First-principles data

## CuAlGeS4 (I-4), conduction electrons
r2SCAN + spin-orbit coupling results
largest ratio of power factor to scattering time at room temperature: 7.6 ×10¹⁰ W/(m K² s)
largest ratio of power factor to scattering time at 600 K: 23 ×10¹⁰ W/(m K² s)
largest ratio of power factor to scattering time at 900 K: 34 ×10¹⁰ W/(m K² s)

## Ga4Sb3As (I-42m), free holes
HSE06 + spin-orbit coupling results
max. power factor/τ (Seebeck magnitude ≥ 100 μV/K, T = 600 K): 15 ×10¹⁰ W/(m K² s)
max. power factor/τ (Seebeck magnitude ≥ 100 μV/K, T = 900 K): 33 ×10¹⁰ W/(m K² s)

## Ba2MgGa2P4 (C2/m), holes
HSE06 + spin-orbit coupling results
largest ratio of power factor to scattering time at room temperature: 23 ×10¹⁰ W/(m K² s)
largest ratio of power factor to scattering time at 600 K: 46 ×10¹⁰ W/(m K² s)
largest ratio of power factor to scattering time at 900 K: 65 ×10¹⁰ W/(m K² s)

## BaAgAuGeSe4 (C2), free holes
HSE06 + spin-orbit coupling results
largest ratio of power factor to scattering time at room temperature: 2.7 ×10¹⁰ W/(m K² s)
largest ratio of power factor to scattering time at 600 K: 7.4 ×10¹⁰ W/(m K² s)
largest ratio of power factor to scattering time at 900 K: 13 ×10¹⁰ W/(m K² s)

## AgBiZnO4 (Imma), conduction electrons
r2SCAN + spin-orbit coupling results
remark: The undoped crystal's own electrons and holes change the coefficient by 10 μV/K or more up to 10²⁰ per cm³ at 300 K, up to 10²⁰ at 600 K and up to 10²⁰ at 900 K, and the second set's often at heavier doping and lower temperature too. Those values hang on the overlap, and on giving electrons and holes the same relaxation time. r2SCAN can close a real gap. HSE06 gives these bands a gap of 0.37 eV
largest ratio of power factor to scattering time at room temperature: 2.4 ×10¹⁰ W/(m K² s)
largest ratio of power factor to scattering time at 600 K: 6.5 ×10¹⁰ W/(m K² s)
largest ratio of power factor to scattering time at 900 K: 11 ×10¹⁰ W/(m K² s)

## SrBPO5 (P3121), electrons
HSE06 + spin-orbit coupling results
largest ratio of power factor to scattering time at room temperature: 2.9 ×10¹⁰ W/(m K² s)
largest ratio of power factor to scattering time at 600 K: 8.0 ×10¹⁰ W/(m K² s)
largest ratio of power factor to scattering time at 900 K: 14 ×10¹⁰ W/(m K² s)

## cubic cesium tin bromide, conduction electrons
r2SCAN + spin-orbit coupling results
remark: The undoped crystal's own electrons and holes change the coefficient by 10 μV/K or more up to 10¹⁸ per cm³ at 600 K and up to 10¹⁹ at 900 K, and the second set's often at heavier doping and lower temperature too. Those values, of which some even have their sign reversed, hang on the gap, and on giving electrons and holes the same relaxation time. r2SCAN usually makes a gap too narrow. HSE06 gives these bands a gap of 0.34 eV
largest ratio of power factor to scattering time at room temperature: 4.5 ×10¹⁰ W/(m K² s)
largest ratio of power factor to scattering time at 600 K: 19 ×10¹⁰ W/(m K² s)
largest ratio of power factor to scattering time at 900 K: 43 ×10¹⁰ W/(m K² s)

## potassium sulfide (Fm-3m), conduction electrons
r2SCAN + spin-orbit coupling results
largest ratio of power factor to scattering time at room temperature: 2.5 ×10¹⁰ W/(m K² s)
largest ratio of power factor to scattering time at 600 K: 7.0 ×10¹⁰ W/(m K² s)
largest ratio of power factor to scattering time at 900 K: 13 ×10¹⁰ W/(m K² s)